r2SCAN meta-GGA predicts that MgRh2SnO6 (space group R3) has a Kurtz–Perry effective second-harmonic generation coefficient d_KP of 15.2 pm/V, a max. d_SHG (all polarizations parallel) of 28.6 pm/V and a Miller's delta of 0.050 pm/V.